r²SCAN predicts that Sc5GeS4 (I4/m) has a size of the S NMR quadrupolar coupling CQ of 0.705 MHz and a highest ν_NQR(S) of 0.391 MHz.

r²SCAN predicts that InIr2Zr2 (P4/mbm) has a size of the In NMR quadrupolar coupling CQ of 124 MHz and a highest ν_NQR(In) of 20.7 MHz.